First-principles data

CoCrMn2Ta2 (C2/m) by PBEsol+DMFT => Sommerfeld constant 23.130 mJ/(mol K²)